DFT results

Crystal; Space group; Theory; Remark; Result
Ga2Al2TeS3Se2; P1; r²SCAN; -; "volume of the conventional unit cell 250.8 Å³; number of formula units Z 1; volume per atom 25.08 Å³"
AlV2O4; Pmma; r²SCAN; -; unit cell volume (14 atoms) 142.7 Å³
MnCoSb2As2; Pm; LDA; doubtful; "cell volume 103.9 Å³; number of formula units Z 1; volume per atom 17.32 Å³"
Hf3TiCN3; I4mm; PBE; -; "volume of the unit cell 184.8 Å³; number of atoms in the cell 16"